First-principles data

Compound, Symmetry, Case, Method, Remark, Surface energy [J/m²]
(3 3 1) L21 TiFe2Sb surface, -, -, DFT (r2SCAN), -, 1.63
(0 1 0) ordered In0.5Al0.5As surface, Pna2_1, -, DFT (r2SCAN), -, 0.63
GdNi4As2, P42/mnm, "(001) surface, 9.3 Å film", PET-OMat-S (machine-learned potential), -, 1.69
(1 3 0) Zr4GeN2 surface, Cmcm, -, DFT (r2SCAN), -, 1.51
(0 1 1) NbPS surface, Immm, "top layer S, then P", DFT (r2SCAN), -, 0.44
(2 1 0) Sn2Be2As3P surface, C2, -, DFT (r2SCAN), -, 0.91
Mg13Al2O16, R-3m, (0001) surface, DFT (r2SCAN), -, 2.62
(1 0 3) BeMgSi2P4 surface, I-4, -, DFT (r2SCAN), may be polar, 1.05